When hexagonal Zn$_3$IrSc$_3$Ge$_2$ (space group P$\bar{6}$2m) is calculated with r²SCAN, the bulk modulus is 108 GPa.

When Ga3Al3N5As (space group P3m1) is calculated with PET-MAD-S 1.6 (machine-learned potential), the lowest optical phonon at the zone centre (negative if imaginary) is 65.97 cm⁻¹.

When tetragonal Zr$_2$Sc$_2$SbAs (space group I4mm) is calculated with r²SCAN, the electrons per atom (filled shells, Sc 3d) is 1.9, the band centre from the Fermi level (filled shells, Sc 3d) is -1.74 eV, the electrons per atom (filled shells, Zr 4d) is 3.3, the band centre from the Fermi level (filled shells, Zr 4d) is -1.75 eV, the electrons per atom (filled shells, Sb 5s) is 1.5 and the band centre from the Fermi level (filled shells, Sb 5s) is -10.23 eV.

We ran r²SCAN on YSnGe2 (space group P4/mmm) and found that its nearest neighbours (Sn–Ge) is 3.09 Å and its nearest neighbours (Y–Ge) is 3.09 Å.

We ran r2SCAN+rVV10 on Mo0.75W0.25Se2 on WSTe and found that its binding energy is 18.32 meV/Å², its spacing is 3.73 Å and its interface dipole is 0.136 eV.

When rhombohedral ZnCd$_2$BeTe$_4$ (space group R3m) (+3% biaxial strain in the (0001) plane, other dimensions held) is calculated with r²SCAN, the theoretical smallest direct gap is 1.372 eV.

When SiO2 (space group C2) is calculated with DFT-LDA, the lowest optical phonon at the zone centre (negative if imaginary) is 42.57 cm⁻¹.

We ran r²SCAN on MnP-type ZrTe (space group Pnma) and found that its shear modulus is 49 GPa and its Young's modulus is 125 GPa.

We ran r2SCAN+rVV10 with HSE06 band edges on a N substitutional on Se in monoclinic Sb$_4$P$_6$Se$_{18}$ (space group P2$_1$/c) (site 4e at 0.13 0.15 0.06, in the growth that favours it most) (remark: further charges may be stable) and found that its formation energy with Fermi level at valence band top (charge 0) is 2.60 eV and its formation energy with Fermi level at valence band top (charge -1) is 2.84 eV.

When ZnS2 (space group Pa-3) is calculated with r²SCAN, the elastic constant (C11) is 117 GPa, the elastic constant (C12) is 62.5 GPa and the elastic constant (C44) is 53.4 GPa.

We ran r²SCAN on InSnO3 (space group P-31m) and found that its volume is 17.1 Å³/atom.

When trigonal Al$_2$InAsP$_2$ (space group P3m1) is calculated with QSGW, the theoretical band gap is 2.36 eV.

When monoclinic Tm$_2$HoDyN$_4$ (space group P2/m) is calculated with HSE (remark: 4f levels left out), the theoretical least direct gap is 0.93 eV.

We ran r2SCAN+rVV10 on monoclinic Pt$_2$K$_2$Rb$_7$C$_4$I$_5$ (space group P2$_1$/m) and found that its volume is 37.0 Å³/atom.

When orthorhombic Ni$_2$CoFe$_3$ (space group Cmmm) is calculated with r²SCAN, the field gradient Vzz (Co) is -0.15 ×10²¹ V/m², the field gradient's asymmetry (Co) is 0.96, the quadrupole coupling size (Co) is 1.54 MHz and the highest NQR line (Co) is 0.298 MHz.

When orthorhombic Cu$_5$Pd$_6$Mg (space group Immm) is calculated with r²SCAN, the states at the Fermi level is 0.25 per eV per atom.

We ran r²SCAN on monoclinic MnMo$_3$B$_4$ (space group Pm) and found that its field gradient Vzz (Mn) is -0.87 ×10²¹ V/m², its field gradient's asymmetry (Mn) is 0.65, its quadrupole coupling size (Mn) is 6.93 MHz and its highest NQR line (Mn) is 1.94 MHz.

We ran r²SCAN on triclinic ordered Ga$_{1.5}$Al$_{0.5}$O$_3$ (space group P$\bar{1}$) and found that its static permittivity is 10.3.

When monoclinic NaK$_3$Se$_4$O$_{10}$ (space group Pm) is calculated with MACE-MPA-0+D3(BJ) (machine-learned potential), the lowest optical phonon at the zone centre (negative if imaginary) is -88.46 cm⁻¹.

When triclinic AlGaCdSSe$_3$ (space group P1) (-1% biaxial strain in the (001) plane) is calculated with GGA-PBEsol, the volume is 24.3 Å³/atom.

When monoclinic CuSb$_2$F$_8$ (space group C2/m) is calculated with HSE, the sizes of the largest moments within atomic spheres (Cu) is 0.81 μB.

We ran r²SCAN on hexagonal SnNi$_2$Sb (space group P$\bar{6}$m2) and found that its field gradient Vzz (Sb) is 8.65 ×10²¹ V/m², its field gradient's asymmetry (Sb) is 0.00, its quadrupole coupling size (Sb) is 114 MHz and its highest NQR line (Sb) is 34.1 MHz.

We ran r2SCAN+U on rhombohedral FeZn$_2$SbO$_6$ (space group R3) and found that its sizes of spin moments (with spin-orbit coupling, Fe) is 4.00 μB.

When C14 Laves phase Ru$_2$Tm is calculated with r²SCAN, the colour CIELAB (L*) is 84, the colour CIELAB (a*) is 0.00, the colour CIELAB (b*) is 3 and the colour CIELAB (C*) is 3.

When monoclinic CoLaAsO$_6$ (space group C2) is calculated with r2SCAN+U, the quadrupole coupling size (Co) is 153 MHz, the highest NQR line (Co) is 32.3 MHz, the field gradient Vzz (As) is 2.89 ×10²¹ V/m², the field gradient's asymmetry (As) is 0.13, the quadrupole coupling size (As) is 21.7 MHz and the highest NQR line (As) is 10.9 MHz.

We ran r2SCAN+rVV10 on monoclinic In$_3$RbS$_5$ (space group P2/m) and found that its mean Bader charge (Rb) is 0.84 e, its mean Bader charge (In) is 1.41 e and its mean Bader charge (S) is -1.02 e.

We ran r²SCAN on Ca4V2O9 (space group P-3c1) and found that its mean electron mass is 13.00 m_e.

We ran r²SCAN on monoclinic Cu$_2$(CH$_4$N$_2$S)(CN)$_2$ (space group P2$_1$) and found that its shear modulus is 9.1 GPa, its Young's modulus is 23.9 GPa, its Poisson ratio is 0.32, its density is 2.50 g/cm³, its hydrostatic bulk modulus is 19.2 GPa and its universal anisotropy index is 1.4.

When monoclinic WLaN$_3$ (space group C2/c) is calculated with r²SCAN, the field gradient Vzz (W) is 15.2 ×10²¹ V/m² and the field gradient's asymmetry (W) is 0.61.

We ran r2SCAN+rVV10 on Na2PdCl5 (space group Cmcm) and found that its unscreened plasma energy of free electrons is 2.35 eV, its least unscreened plasma energy over polarisations is 0.10 eV, its lowest plasmon is 2.58 eV, its interband onset is 7.82 eV, its width of clear window above plasmon is 5.24 eV and its sunlight absorbed by an opaque piece is 67 %.

We ran r²SCAN on rhombohedral Al$_{12}$Cu$_5$Ca$_2$ (space group R$\bar{3}$m) and found that its states at the Fermi level per eV per atom of its element (Ca 3d) is 0.26, its states at the Fermi level per eV per atom of its element (Cu 3d) is 0.089 and its states at the Fermi level per eV per atom of its element (Al 3p) is 0.23.

We ran PET-OMAD-S (machine-learned potential) on cubic Zn$_4$RuLu (space group F$\bar{4}$3m) and found that its energy of formation is -0.29 eV/atom.